Simulation summary

DFT (r2SCAN) gives a-Hf₂₆.₂La₁₂.₉O₃₉N₂₁.₉ (remark: a learned potential made the glass) a static dielectric constant of 24.488.
DFT (r2SCAN) gives a-Zr₂₅.₉Pb₁₁.₁O₆₃ (remark: a learned potential made the glass) a static dielectric constant of 24.425.
DFT (r2SCAN) predicts that a-Al₃₆Hf₅.₉O₄₃N₁₅.₁ (remark: a learned potential made the glass) has a static dielectric constant of 10.950.
DFT (r2SCAN) predicts that a-Hf₂₁.₉Al₁₆.₅O₄₇.₄N₁₄.₂ (remark: a learned potential made the glass) has a static dielectric constant of 16.524.